Computed values

BeSe2 in No. 58 (at 6 GPa) was studied in GFN1-xTB (tight binding), where its volume equals 16.1 Å^3/atom.
Within GFN1-xTB (tight binding), B4P2AsSb in No. 115 (-1.5% uniaxial strain along [001]) is found to have a volume of 13.2 Å^3/atom.
Within r²SCAN+rVV10, LiCeCl5 in C2/c is found to have a volume of 29.0 Å^3/atom.
Within r²SCAN+U, MgZn6V12O24 in No. 1 is found to have a volume of 10.5 Å^3/atom.
Within r2SCAN, Zr4Zn2O in No. 227 is found to have a volume of 17.2 Å^3/atom.
normal spinel CuGa2O4 was studied in r2SCAN, where its volume equals 10.3 Å^3/atom.
Pb2SnSTeSe in No. 8 was studied in MACE-MPA-0 (machine-learned potential), where its volume equals 30.4 Å^3/atom.
Within r2SCAN, TaNb4Se2S2 in No. 12 is found to have a volume of 18.0 Å^3/atom.
Within r2SCAN, RhPt6Au in No. 12 is found to have a volume of 15.4 Å^3/atom.
Sc3Ni2AuSnSb2 in No. 156 was studied in r2SCAN, where its volume equals 20.0 Å^3/atom.
LaCuAuGa2 in No. 119 was studied in PBEsol, where its volume equals 19.2 Å^3/atom.
Li2PbGeS4 in I-42m was studied in PET-OMat-S (machine-learned potential), where its volume equals 21.4 Å^3/atom.